{"formula": "ordered Hf0.5Zr0.5Ga", "sg": "I-4m2", "xc": "DFT-PBEsol", "unit cell volume [Å³]": 294.4, "number of atoms in the cell": 16, "volume per atom [Å³]": 18.40}
{"formula": "Au8Al2Ge", "sg": "C2/m", "xc": "DFT-r2SCAN", "unit cell volume (22 atoms) [Å³]": 380.6, "volume per atom [Å³]": 17.30}
{"formula": "A15 Nb3Ir", "xc": "DFT-r2SCAN", "unit cell volume [Å³]": 136.5, "number of atoms in the cell": 8, "volume per atom [Å³]": 17.06}
{"formula": "Co2B", "sg": "P6_3/mmc", "xc": "DFT-HSE06", "unit cell volume [Å³]": 54.96, "number of formula units Z": 2, "volume per atom [Å³]": 9.160}
{"formula": "Cr2GeC MAX phase", "xc": "optB88-vdW", "unit cell volume [Å³]": 90.40, "number of atoms in the cell": 8}
{"formula": "Y3Zn2Ga", "sg": "C2/m", "xc": "DFT-HSE06", "unit cell volume (12 atoms) [Å³]": 276.0}
{"formula": "Ti4AuC2P", "sg": "P-6m2", "xc": "DFT-r2SCAN", "unit cell volume (8 atoms) [Å³]": 105.9}
{"formula": "LaOI", "sg": "P4/nmm", "xc": "r2SCAN+rVV10", "unit cell volume (Z = 2) [Å³]": 157.5}